Simulation summary

Q: What does MACE-MPA-0 (machine-learned potential) give for PtRhCu2 in I-4m2?
A: The lowest Γ-point phonon frequency excluding acoustic modes (imaginary reported as negative) is 117.2 cm⁻¹.

Q: What does LDA give for Al2PAs in I-42d?
A: The lowest Γ-point phonon frequency excluding acoustic modes (imaginary reported as negative) is 107.1 cm⁻¹.

Task: estimate the PBEsol result for B1 PbSe (biaxially strained by -0.5% in the (111) plane).
Answer: lowest Γ-point phonon frequency excluding acoustic modes (imaginary reported as negative) 49.51 cm⁻¹

Task: estimate the PBEsol result for Ti2RuAl in P4/mmm.
Answer: lowest Γ-point phonon frequency excluding acoustic modes (imaginary reported as negative) 172.2 cm⁻¹